Task: estimate the r²SCAN+rVV10 result for Si3Ge [P-4m2, #115].
Answer: unit cell volume 82.55 Å³ and number of formula units Z 1

Q: What does N12 give for Al4P3Sb [I-42m, #121]?
A: The volume of the unit cell is 346.0 Å³ and the number of formula units Z is 2.

Task: estimate the SevenNet-l3i5 (machine-learned potential) result for Ba2Rh2N3F3 [Fmm2].
Answer: cell volume V 841.8 Å³ and number of formula units Z 4

Q: What does HSE06 hybrid DFT give for Sc5SbP4 [Immm, #71]?
A: The conventional cell volume is 399.1 Å³ and the number of atoms in the cell is 20.

Task: estimate the HSE06 hybrid DFT result for BaLaScHfO6 [R3].
Answer: volume of the unit cell (hexagonal axes, 30 atoms) 420.3 Å³

Q: What does PET-OMat-S (machine-learned potential) give for Mo2IrCu [Pmm2, #25]?
A: The volume of the conventional unit cell is 57.82 Å³ and the number of atoms in the cell is 4.

Task: estimate the PBEsol+D3 result for Nowotny–Juza LiZnN.
Answer: conventional cell volume (Z = 4) 111.9 Å³

Task: estimate the PBEsol+D3(BJ) result for zinc-blende GaAs [F-43m].
Answer: cell volume V (8 atoms) 179.1 Å³

Q: What does PBE+D3(BJ) give for MoSeTe [P3m1, #156]?
A: The unit cell volume is 260.8 Å³ and the number of formula units Z is 4.

Task: estimate the r2SCAN meta-GGA result for CuGaSeTe [I2_12_12_1, #24].
Answer: unit-cell volume (Z = 4) 392.5 Å³

Q: What does SevenNet-0 (machine-learned potential) give for LuY2Cu [P4/mmm, #123]?
A: The cell volume V is 106.0 Å³, the number of formula units Z is 1 and the volume per atom is 26.50 Å³.

Task: estimate the DFT (PBE) result for Zr4Ge3As [Pm-3m, #221].
Answer: volume of the conventional unit cell 164.2 Å³ and number of atoms in the cell 8